Simulation summary

crystal	symmetry	case	functional	result
ruthenium oxide (Ru2O5)	C2/c, monoclinic	-	a learned potential, harmonic, on a structure that the potential relaxed and DFT didn't	first phononic band gap edge ratio from a machine-learned interatomic potential (upper/lower, 1 when there is no gap) 1.04; E_ZP (ML potential) 75.1 meV per atom; vibrational entropy at 298 K by a learned potential 107.8 J/(mol K)
In24MoAs7Te24	Cm, monoclinic	element: Mo	a learned potential, harmonic, on a structure that the potential relaxed and DFT didn't	first phononic band gap edge ratio from a machine-learned interatomic potential (upper/lower, 1 when there is no gap) 1.03; E_ZP (ML potential) 21.8 meV per atom; vibrational entropy at 298 K by a learned potential 2481 J/(mol K); average vibrational frequency of Mo from a machine-learning potential 181 cm⁻¹; rms displacement of Mo along one axis at 298 K from a machine-learned potential 0.093 Å
ZnNiZrO5	Pbam	-	a learned potential, harmonic, on a structure that the potential relaxed and DFT didn't	first phononic band gap edge ratio from a machine-learned interatomic potential (upper/lower, 1 when there is no gap) 1.01; E_ZP (ML potential) 74.5 meV per atom; vibrational entropy at 298 K by a learned potential 130.4 J/(mol K)
yttrium zinc gallium oxide (YZnGaO4)	Pnma, orthorhombic	-	PET-MAD, harmonic, on a structure that the potential relaxed and DFT didn't	first phononic band gap edge ratio from a machine-learned interatomic potential (upper/lower, 1 when there is no gap) 1.05; E_ZP (ML potential) 60.7 meV per atom; vibrational entropy at 298 K by a learned potential 148.4 J/(mol K)